half-Heusler ScPtBi, element: Pt
functional: r2SCAN, with a core hole
mean Pt 4f7/2 binding energy with a core hole: 72.42 eV
range of the Pt 4f7/2 binding energies over the sites: 0.00 eV